DFT results

crystal  space group  system  method  result
CuC2N3  Cmcm  Cd on the Cu site (Cd_Cu)  HSE06 hybrid DFT  transition level above valence band (+1/0) 2.36 eV; transition level below conduction band (+1/0) 1.04 eV; transition level above valence band (0/-1) 3.12 eV; transition level below conduction band (0/-1) 0.28 eV
Ru0.25Co0.75Si  P213  random alloy  r2SCAN meta-GGA  mean nearest neighbour distances (Ru–Ru) 2.82 Å; mean nearest neighbour distances (Ru–Co) 2.77 Å; mean nearest neighbour distances (Ru–Si) 2.45 Å; mean nearest neighbour distances (Co–Co) 2.73 Å; mean nearest neighbour distances (Co–Si) 2.39 Å
Mg2TiTa2O8  C2/c  -  r2SCAN+U  electrons per atom (filled shells, Ti 3d) 2.4; band centre from the valence band top (filled shells, Ti 3d) -1.53 eV; electrons per atom (filled shells, Ta 5d) 2.4; band centre from the valence band top (filled shells, Ta 5d) -7.32 eV; electrons per atom (filled shells, O 2p) 5.1; band centre from the valence band top (filled shells, O 2p) -6.02 eV
Sr2YCu2CoO7  Fmmm  -  r2SCAN+U  field gradient Vzz (Sr) -6.18 ×10²¹ V/m²; field gradient's asymmetry (Sr) 0.13; quadrupole coupling size (Sr) 45.6 MHz; highest NQR line (Sr) 7.59 MHz; field gradient Vzz (Y) -2.26 ×10²¹ V/m²; field gradient's asymmetry (Y) 0.08
4H-Ge  -  -  r2SCAN meta-GGA  rms displacement at 298 K (Ge, c) 0.083 Å; rms displacement at 298 K (Ge, perpendicular to c) 0.085 Å
Mg6Se5S  C2/m  (111)-oriented surface, Mg2Se2 termination above Mg2SeS, from the bulk band edges  HSE06 hybrid DFT  surface electron affinity 2.91 eV
Nb5Rh4Cu  P4/mmm  -  r2SCAN meta-GGA  states at the Fermi level per eV per atom of its element (Nb 4d) 1.08; states at the Fermi level per eV per atom of its element (Rh 4d) 0.44; states at the Fermi level per eV per atom of its element (Cu 3d) 0.22
AgZn2GaS4  I-42m  (110)-oriented surface, AgGaS2 termination above S, from the bulk band edges  r2SCAN meta-GGA  surface electron affinity 4.05 eV
eta-carbide-type Mo3Co3N  -  -  r2SCANh  computed band gap 0.00 eV
YRhAl  Pnma  -  r2SCAN meta-GGA  resistivity at 300 K (a) 40 μΩ cm; resistivity at 300 K (b) 29 μΩ cm; resistivity at 300 K (c) 140 μΩ cm
BaAg2SnS4  I222  neutral vacant S site (Va_S), S-rich regime  r2SCAN meta-GGA  unrelaxed formation energy 2.60 eV; change of net moment 0.0 μB
pyrochlore Y2Ge2O7  Fd-3m  Fe on Y's site  r2SCAN with HSE06 band edges  unpaired electrons (charge +1) 4; unpaired electrons (charge 0) 5; unpaired electrons (charge -1) 4